First-principles data

formula, space group, method, field gradient's asymmetry (Br), quadrupole coupling size (Br) [MHz], highest NQR line (Br) [MHz]
NpLiKBr6, P-31c, r2SCAN+U, 0.62, 80.8, 42.9